Calculated properties

r2SCAN+rVV10 run on a-La0.5Lu0.5O1.23N0.18 (remark: a learned potential made the glass) finished: density d = 7.59 g/cm³
DFT (r2SCAN) run on cubic YPa3N6 (yttrium protactinium nitride) [Ia-3] finished: ρ_calc = 9.06 g/cm³, decomposition energy (negative if stable) = -10 meV atom⁻¹, cohesion energy = 7.11 eV atom⁻¹